Simulation summary

[r²SCAN+rVV10 with HSE06 band edges] ordered Mg₀.₅Zn₀.₅Se (Pna2₁), Zn-on-Se antisite, site 4a at 0.07 0.62 0.37, in the growth that favours it most (remark: further charges may be stable): charge-state +2 formation energy (EF at the VB maximum) = 0.03 eV, charge-state +1 formation energy (EF at the VB maximum) = 1.47 eV, charge-state 0 formation energy (EF at the VB maximum) = 3.35 eV, charge-state -1 formation energy (EF at the VB maximum) = 6.01 eV, charge-state -2 formation energy (EF at the VB maximum) = 9.38 eV
[r²SCAN] paranatrolite (Na₂Al₂Si₃O₁₀·3H₂O): cell volume per atom = 11.1 Å^3/atom
[r²SCAN+rVV10] a-Sn0.43In0.33Ga0.24O1.715 (remark: a learned potential made the glass): harmonic vibrational heat capacity per unit mass at 100 K = 0.165 J/g·K, harmonic vibrational heat capacity per unit mass at 150 K = 0.245 J/g·K, harmonic vibrational heat capacity per unit mass at 200 K = 0.307 J/g·K, harmonic vibrational heat capacity per unit mass at 250 K = 0.354 J/g·K, harmonic vibrational heat capacity per unit mass at 300 K = 0.388 J/g·K, harmonic vibrational heat capacity per unit mass at 400 K = 0.431 J/g·K
[r²SCAN+rVV10] CaYAsSe (R3m), at 300 K: size of cubic forces relative to harmonic forces in per cent for classical thermal motion = 17, percentage contribution of four-phonon processes to the scattering of heat-carrying phonons = 10, wave-like tunneling share of κL in percent = 1
[r²SCAN] Li₃Al₂ (R3̄m), (011̄2) slab: surface energy γ = 0.87 J/m2
[r²SCAN+U] orthorhombic Ruddlesden–Popper La4310 (Cmce) (remark: has imaginary modes; without LO-TO splitting): highest phonon wavenumber at q = 0 (without LO–TO splitting) = 615 cm⁻¹
[r²SCAN] Sr₂MgAl₃ (Cm): mass density = 2.888 g/cm3, mean NN distance = 2.966 Å, lattice parameter a = 11.50 Å, unit-cell parameter b = 4.834 Å, cell length c = 8.002 Å, conventional unit cell angle β = 133.5 deg
[revM06] Th₂Pb₂IBr₁₁ (P1): theoretical energy gap = 5.54 eV
[r²SCAN] CmPt2 (Fd-3m): reflectance at a wavelength of 450 nm = 58 %, reflectance at a wavelength of 550 nm = 53 %, reflectance at a wavelength of 633 nm = 57 %, reflectance at a wavelength of 650 nm = 57 %
[r²SCAN] Hf₄GaGe (I422): phonon cutoff energy = 30 meV
[r²SCAN + SOC] Hf₂Ni₂GaBi (I4̄2d) (remark: The undoped crystal's own electrons and holes change the coefficient by 10 μV/K or more up to 10¹⁹ per cm³ at 600 K and up to 10²⁰ at 900 K, and the second set's often at heavier doping and lower temperature too. Those values, of which some even have their sign reversed, hang on the gap, and on giving electrons and holes the same relaxation time. HSE06 gives these bands a gap of 0.42 eV): Seebeck coefficient along a at zero doping and T = 300 K = -318 μV/K, Seebeck coefficient along a at zero doping and T = 600 K = -145 μV/K, Seebeck coefficient along a at zero doping and T = 900 K = -115 μV/K, c-axis Seebeck coefficient αc (undoped, T = 300 K) = 160 μV/K, c-axis Seebeck coefficient αc (undoped, T = 600 K) = -20 μV/K, c-axis Seebeck coefficient αc (undoped, T = 900 K) = -50 μV/K
[r²SCAN+U and HSE06] In3MoO7 (P21) (remark: signs depend on the cell's orientation): d34 coefficient = -4.0 pC/N, d36 coefficient = -1.7 pC/N
[r²SCAN] AgSb₃S₆ (P2₁/m): D(EF) = 0.42 per eV per atom
[r²SCAN] Sc₅In₂Te₂ (Cmce), (100) slab, Te termination above 2 Sc: local moment on the scandium atoms nearest the surface = 0.34 Bohr magnetons
[TPSS] L12 VRh₃, +0.8% biaxial strain in the (111) plane: electronic DOS in a window of about ±0.2 eV centered on the Fermi energy = 0.599 states/eV per atom, mean magnitude of the group velocity on the Fermi surface = 4.787 10⁵ m/s, energy difference ΔE with respect to the unstrained lattice = 3.128 meV/atom, average in-plane stress (σxx + σyy)/2 (tensile > 0) = 4.833 GPa
[r²SCAN with HSE06 band edges] CaCuN (P4₂/mmc), Si substituting for N (remark: further charges may be stable): number of unpaired electrons (q = 0) = 1, number of unpaired electrons (q = -1) = 0.00